Calculated properties

According to r2SCAN meta-GGA, Ga4PN2Sb (I-4) has a conventional cell volume of 269.7 Å³, a number of atoms in the cell of 16 and a volume per atom of 16.85 Å³.